DFT results

At the r²SCAN+SOC level, Ir₈Li₃CuGe₄ (I4/mmm) shows a cell volume V of 418.9 Å³ and a number of atoms in the cell of 32.
According to r²SCAN+rVV10, C11H13BrN2O2 (P21) has a unit-cell volume of 560.9 Å³ and a number of formula units Z of 2.
At the PBEsol level, Ti4Zn3Hg (I4/mmm) shows a unit cell volume (16 atoms) of 250.5 Å³.
At the MACE-MPA-0 (machine-learned potential) level, BaSrYAsO₆ (F4̄3m) shows a conventional cell volume of 555.0 Å³ and a number of formula units Z of 4.
At the r²SCAN level, CoNiS₃ (R3̄) shows a unit cell volume (hexagonal axes) of 430.3 Å³, a number of atoms in the cell of 30 and a volume per atom of 14.34 Å³.
At the r²SCAN level, B1 cesium chloride shows a volume of the unit cell of 341.6 Å³ and a number of formula units Z of 4.
At the r²SCAN+rVV10 level, Tc₂Br₃F₃ (P2/c) shows a unit cell volume (Z = 2) of 361.8 Å³ and a volume per atom of 22.61 Å³.
According to PET-MAD-S 1.6+D3(BJ) (machine-learned potential), alpha-cristobalite germanium dioxide (P4₁2₁2) has a unit-cell volume (12 atoms) of 170.1 Å³.
At the r²SCAN+rVV10 level, AuN₂Te (P1̄) shows a conventional cell volume of 203.7 Å³ and a number of atoms in the cell of 8.
At the r²SCAN+rVV10 level, Zr2CS MAX phase (P63/mmc) shows a volume of the conventional unit cell (8 atoms) of 123.3 Å³ and a volume per atom of 15.41 Å³.
According to r²SCANh, KIO4 (I41/a) has a cell volume (Z = 4) of 409.0 Å³ and a volume per atom of 17.04 Å³.
According to PBEsol, Li2LuNi (Cmcm) has a cell volume (16 atoms) of 311.2 Å³.